r2SCAN+rVV10 gives the (011) face of Hg3SeS2 (Pnma) a surface formation energy of 0.2 J/m².